DFT results

hexagonal Cu$_2$FeGaO$_4$ in No. 187 was studied in HSE06, where its unit cell volume equals 179.3 Å³ and its number of formula units Z equals 2.

orthorhombic CuIrLa in No. 74 was studied in PET-MAD-S 1.6 (machine-learned potential), where its conventional cell volume (Z = 4) equals 218.2 Å³ and its volume per atom equals 18.19 Å³.

Ga2Al2PAs3 in Pmm2 was studied in GAM, where its unit cell volume equals 186.7 Å³ and its number of atoms in the cell equals 8.

Within HSE06, monoclinic As$_2$Gd$_6$PSb$_3$ in No. 12 is found to have a unit-cell volume of 663.0 Å³ and a number of atoms in the cell of 24.

GdSn22NbO48 in Cmm2 was studied in r²SCAN, where its volume of the unit cell equals 1760 Å³ and its number of formula units Z equals 2.

trigonal CdMnSeTe in No. 156 was studied in MACE-MPA-0 (machine-learned potential), where its unit cell volume equals 252.7 Å³ and its number of formula units Z equals 2.

Within r²SCAN, monoclinic LaB$_3$O$_6$ (lanthanum metaborate) in No. 4 is found to have a unit cell volume of 179.2 Å³, a number of formula units Z of 2 and a volume per atom of 8.960 Å³.

Within r2SCAN+rVV10, triclinic AsAuC in No. 2 is found to have a volume of the unit cell (48 atoms) of 825.6 Å³ and a volume per atom of 17.20 Å³.

Within r2SCAN+D3(BJ), rhombohedral Cl$_6$Cu$_2$Ti in No. 146 is found to have a volume of the unit cell (hexagonal axes) of 578.5 Å³ and a number of atoms in the cell of 27.

monoclinic Al$_2$C$_3$PaY in No. 8 was studied in r²SCAN, where its unit-cell volume equals 202.0 Å³, its number of atoms in the cell equals 14 and its volume per atom equals 14.43 Å³.

monoclinic ordered Zr$_{0.5}$Ti$_{0.5}$O$_2$ in No. 13 was studied in rigid-ion Morse (force field), where its unit cell volume equals 154.1 Å³, its number of atoms in the cell equals 12 and its volume per atom equals 12.84 Å³.

monoclinic Hg$_2$S$_3$Te$_2$Zn$_3$ in No. 8 was studied in HSE06, where its unit cell volume (20 atoms) equals 509.0 Å³.

Within HSEsol, LiMoO2 in P-1 is found to have a unit cell volume of 142.2 Å³ and a number of atoms in the cell of 16.

Within PBE, tetragonal HfO$_2$PbS in No. 123 is found to have a unit cell volume (5 atoms) of 88.59 Å³ and a volume per atom of 17.72 Å³.

orthorhombic BH$_4$P in No. 38 was studied in r2SCAN+rVV10, where its unit cell volume (Z = 2) equals 119.5 Å³.

trigonal CdHg$_3$Mg$_2$O$_6$ in No. 156 was studied in PET-OMat-S (machine-learned potential), where its volume of the unit cell (Z = 1) equals 155.6 Å³ and its volume per atom equals 12.96 Å³.